DFT results

[r²SCAN+rVV10] Nb3Cs2O5F7 (No. 15): ρ_calc = 4.36 g/cm^3, energy relative to the most stable decomposition products = -9 meV/atom, cohesive energy = 5.72 eV atom⁻¹
[DFT (PBEsol)] TiNi2Pt intermetallic (No. 225): lowest q = 0 optical phonon frequency ν_opt (minus sign if imaginary) = 147.3 1/cm